DFT results

Nb4W5 (Im-3m)
functional: r2SCAN meta-GGA
volume of the conventional unit cell: 900.2 Å³
number of formula units Z: 6

Ba2YPaO6 (Fm-3m, No. 225)
functional: r2SCAN meta-GGA
volume of the conventional unit cell (40 atoms): 681.2 Å³

Ga4Sn (C2/m)
functional: BLYP
volume of the conventional unit cell (10 atoms): 250.9 Å³

HfWN (Cm)
functional: r2SCAN meta-GGA
volume of the conventional unit cell (Z = 6): 242.0 Å³

Dy4SiSe3 (I4/mmm, No. 139)
functional: PET-OMat-S (machine-learned potential)
volume of the conventional unit cell (16 atoms): 387.4 Å³

Sn2Pb3Se2Te3 (R3m, No. 160)
functional: DFT (PBEsol)
volume of the conventional unit cell (hexagonal axes, Z = 3): 912.7 Å³

Sn2WMoS8 (Pmm2, No. 25)
functional: rVV10
volume of the conventional unit cell: 260.4 Å³
number of formula units Z: 1
volume per atom: 21.70 Å³

Mn5Ga2Cl12 (Pm, No. 6)
functional: r²SCAN+U+rVV10
volume of the conventional unit cell (19 atoms): 470.6 Å³
volume per atom: 24.77 Å³

Ba3OsO6 (P-1, No. 2)
functional: r2SCAN meta-GGA
volume of the conventional unit cell (Z = 1): 167.7 Å³

sphalerite-type cadmium telluride
functional: r2SCAN meta-GGA
volume of the conventional unit cell: 282.0 Å³
number of atoms in the cell: 8
volume per atom: 35.25 Å³

FeNbSe3 (P21/m, No. 11)
functional: r²SCAN+rVV10
volume of the conventional unit cell: 219.6 Å³
number of atoms in the cell: 10
volume per atom: 21.96 Å³

trirutile-type MgBi2O6
functional: r2SCAN meta-GGA
volume of the conventional unit cell: 229.6 Å³
number of formula units Z: 2

MgCdZnTe3 (P3m1, No. 156)
functional: DFT (PBE)
volume of the conventional unit cell: 200.2 Å³
number of formula units Z: 1
volume per atom: 33.37 Å³

Cd4ZnSTe4 (R3m, No. 160)
functional: r²SCAN+SOC
volume of the conventional unit cell (hexagonal axes): 954.1 Å³
number of formula units Z: 3
volume per atom: 31.80 Å³

Sr2NbSnO6 (P4/mmm, No. 123)
functional: BLYP
volume of the conventional unit cell (10 atoms): 147.5 Å³

ZrGa2-type TiAl2
functional: DFT (PBE)
volume of the conventional unit cell (Z = 4): 191.2 Å³

In2AlGa3Sb2As4 (C2)
functional: r2SCAN meta-GGA
volume of the conventional unit cell: 639.6 Å³
number of atoms in the cell: 24

ScAgCuGa (F-43m, No. 216)
functional: DFT (PBEsol)
volume of the conventional unit cell: 251.6 Å³
number of formula units Z: 4

zinc-blende beryllium selenide (F-43m, No. 216)
functional: PET-OMat-S+D3(BJ) (machine-learned potential)
volume of the conventional unit cell: 133.4 Å³
number of atoms in the cell: 8

La2STeH2 (P-3m1, No. 164)
functional: DFT (PBEsol)
volume of the conventional unit cell: 117.0 Å³
number of formula units Z: 1
volume per atom: 19.50 Å³

Ti6Nb3Fe2Co (Cmmm, No. 65)
functional: DFT (PBEsol)
volume of the conventional unit cell: 353.8 Å³
number of atoms in the cell: 24

PtHg2Zn3 (P4/mmm, No. 123)
functional: DFT-LDA
remark: doubtful: it relaxed to a cell whose proportions differ from the given one's by over 8%
volume of the conventional unit cell (6 atoms): 92.28 Å³

YNiP2 (I-4m2)
functional: r²SCAN+rVV10
volume of the conventional unit cell: 131.5 Å³
number of formula units Z: 2

MnZrO3 (R-3, No. 148)
functional: DFT (PBEsol)
volume of the conventional unit cell (hexagonal axes, 30 atoms): 358.9 Å³